Calculations on Mn2O4Sc (Imma, orthorhombic) with r²SCAN+U yield a distance to the next valence band of its spin of 0.25 eV.
Calculations on I6In2PuRb (R3, rhombohedral) with r²SCAN+rVV10 yield a distance to the next valence band of its spin of 0.18 eV.
Calculations on C8H16MnN8O6 (P21/c) with r²SCAN+rVV10 yield a distance to the next valence band of its spin of 0.00 eV and a distance to the valence top of the other spin of 1.26 eV.
Calculations on TlHgMnCl5 (C2/c) with r²SCAN+U+rVV10 yield a distance to the next valence band of its spin of 0.00 eV.
Calculations on Li2Co(CO3)2·4H2O (C2/c) with r²SCAN+U+rVV10 yield a distance to the next valence band of its spin of 0.00 eV.
With r²SCAN+U, we obtain for BaSrMn2O5 (P4/mmm) a distance to the next valence band of its spin of 0.00 eV.
With r²SCAN+rVV10, we obtain for Ba3S5V (Pnma, orthorhombic) a distance to the next valence band of its spin of 0.05 eV.
Calculations on NaO2Ti (C2/m, monoclinic) with r²SCAN+U yield a distance to the next valence band of its spin of 0.00 eV.
With r²SCAN+rVV10, we obtain for CsFeScTe3 (P21/m) a distance to the next valence band of its spin of 0.22 eV.
Calculations on GdLiSrTe3 (Cmcm, orthorhombic) with r²SCAN+rVV10 yield a distance to the next valence band of its spin of 0.03 eV.
With r2SCAN meta-GGA, we obtain for Na2AmO2(BO3) (Cmcm) a distance to the next valence band of its spin of 0.07 eV.
Calculations on ferropseudobrookite (iron dititanate) with r²SCAN+U yield a distance to the next valence band of its spin of 0.00 eV.
Calculations on Br4I2NpRb2 (C2/m, monoclinic) with r²SCAN+rVV10 yield a distance to the next valence band of its spin of 0.13 eV.
Calculations on Br6Cs2FeSr (C2/m, monoclinic) with r²SCAN+U+rVV10 yield a distance to the next valence band of its spin of 0.00 eV.
Calculations on CsFeOsO6 (P312) with r²SCAN+U yield a distance to the next valence band of its spin of 0.00 eV.
Calculations on Gd3InO6 (Cmc21) with r2SCAN meta-GGA yield a distance to the next valence band of its spin of 0.03 eV.
Calculations on O8RbUV2 (P-3m1, trigonal) with r²SCAN+U yield a distance to the next valence band of its spin of 1.03 eV and a distance to the valence top of the other spin of 1.06 eV.
With r2SCAN meta-GGA, we obtain for Ac3O8PuRb4 (R-3m, rhombohedral) a distance to the next valence band of its spin of 0.11 eV and a distance to the valence top of the other spin of 2.61 eV.
Calculations on AgO6WZn2 (P21/c, monoclinic) with r2SCAN meta-GGA yield a distance to the next valence band of its spin of 0.00 eV.
Calculations on KCmGeS4 (P21, monoclinic) with r²SCAN+rVV10 yield a distance to the next valence band of its spin of 0.06 eV.
With r²SCAN+rVV10, we obtain for CsRb2K2P4 (C2/m) a distance to the next valence band of its spin of 0.50 eV.
With r2SCAN meta-GGA, we obtain for CsNi(CN)2Cl (I4/mmm) a distance to the next valence band of its spin of 0.16 eV.
With r²SCAN+U+rVV10, we obtain for MnThI6 (P-31m) a distance to the next valence band of its spin of 0.02 eV.
With r²SCAN+U, we obtain for Cl2F2NaTi (C2/c, monoclinic) a distance to the next valence band of its spin of 1.76 eV.